Computed values

non-crystalline Al$_{27.3}$Si$_{13.4}$Ca$_{2.6}$O$_{28.9}$N$_{27.7}$
functional: DFT (r2SCAN)
remark: a learned potential made the glass
total dielectric constant (electronic + ionic): 9.121

Pt$_{2}$CoSe$_{6}$ (C2/m)
functional: r²SCAN+rVV10
electric field gradient (EFG) V$_{zz}$ at cobalt nuclei: 2.78 ×10²¹ V/m²
Co quadrupolar asymmetry parameter η$_{Q}$: 0.57
abs(C$_{Q}$) for Co: 28.3 MHz
highest ν$_{NQR}$(Co): 5.85 MHz

N$_{2}$H$_{8}$AtCl (F$\bar{4}$3m), at p = 1.5 GPa
functional: DFT (r2SCAN)
frequency of the lowest Γ-point optical mode (negative values denote imaginary frequencies): 86.30 cm⁻¹
average electronic part of the relative permittivity: 3.239
static refractive index n(0) averaged over directions: 1.800
optical birefringence (extraordinary minus ordinary): 0.000

C$_{21}$H$_{18}$O$_{7}$ (P1)
functional: r²SCAN+rVV10
B/G: 2.25
longitudinal elastic wave velocity (v$_{l}$): 3.60 km/s
v$_{t}$: 1.90 km/s
average elastic wave velocity v$_{m}$: 2.13 km/s
T$_{D}$: 304 K
minimum lattice thermal conductivity κ$_{min}$: 0.95 W m⁻¹ K⁻¹

AlW$_{3}$V$_{3}$ (P$\bar{1}$)
functional: DFT (r2SCAN)
number of 3d electrons per vanadium atom in filled states: 3.9
vanadium 3d band centre (filled states only, Fermi level at zero): -1.44 eV
number of 5d electrons per tungsten atom in filled states: 5.0
tungsten 5d band centre (filled states only, Fermi level at zero): -2.46 eV
number of 3p electrons per aluminum atom in filled states: 2.5
aluminum 3p band centre (filled states only, Fermi level at zero): -3.08 eV

monoclinic W$_{3}$Gd$_{2}$O$_{12}$
functional: DFT (r2SCAN)
remark: without LO-TO splitting
ω$_{max}$(Γ): 956 cm⁻¹

Ni$_{2}$MgAsO$_{6}$ (P1), 600 K
functional: r²SCAN+U
phonon thermal conductivity (κ$_{ph}$): 6.9 W m⁻¹ K⁻¹
lattice contribution to thermal conductivity in the isotopically pure limit: 6.9 W m⁻¹ K⁻¹
lattice thermal conductivity of a polycrystal with 100 nm grains: 5.1 W m⁻¹ K⁻¹
phonon thermal diffusivity: 1.7 mm²/s
constant-volume heat capacity: 3.95 MJ/(m³ K)
heat-capacity-weighted anharmonic linewidth (% of frequency): 2.7

Sn$_{5}$Rb$_{6}$I$_{6}$F$_{10}$ (C2/m)
functional: r²SCAN+rVV10
rigidity modulus: 7.2 GPa
modulus of elasticity: 19.2 GPa
Poisson ratio (ν): 0.33
D$_{calc}$: 4.46 g/cm^3
modulus of hydrostatic compression: 18.0 GPa
universal anisotropy index A^U: 3.0

Ba$_{2}$C$_{4}$O$_{4}$N$_{4}$ (P$\bar{1}$)
functional: DFT (r2SCAN)
formation energy from the elements: -1.3 eV atom⁻¹

Sc$_{3}$N(11$\bar{2}$0) surface (P6$_{3}$22)
functional: DFT (r2SCAN)
specific surface energy: 1.4 J/m²

Cd4Zn3S6Se (R3m), at 3 GPa
functional: Stillinger-Weber (force field)
atomic volume: 22 A^3/atom

Ag$_{2}$GeSiTe$_{4}$ (Ama2)
functional: hybrid DFT (HSE06)
computed band gap: 0.2 eV

ZnSr$_{2}$Ba$_{5}$ (Pbam)
functional: DFT (r2SCAN)
formation energy from the elements: 0.0 eV atom⁻¹

Si, substitutional C atom next to a substitutional Bi atom (C$_\text{Si}$–Bi$_\text{Si}$)
functional: hybrid DFT (HSE06)
E$_{b}$ for Bi$_\text{Si}^{1+}$ + C$_\text{Si}^{0}$ ⇌ (Bi$_\text{Si}$–C$_\text{Si}$)$^{1+}$ (> 0 is attractive): -0.01 eV
E$_{b}$ for Bi$_\text{Si}^{0}$ + C$_\text{Si}^{0}$ ⇌ (Bi$_\text{Si}$–C$_\text{Si}$)$^{0}$ (> 0 is attractive): 0.31 eV
E$_{b}$ for Bi$_\text{Si}^{0}$ + C$_\text{Si}^{0}$ + e⁻ ⇌ (Bi$_\text{Si}$–C$_\text{Si}$)$^{1-}$ (> 0 is attractive): 0.44 eV

Na$_{2}$BSO$_{4}$F$_{3}$ (P$\bar{1}$)
functional: DFT (r2SCAN)
c$_{v}$ at 298 K: 0.882 J g⁻¹ K⁻¹

Cu$_{2}$Ba$_{2}$Te$_{2}$Se (C2/m)
functional: sX-LDA
computed lowest direct band-gap energy E$_{dir}$: 1.844 eV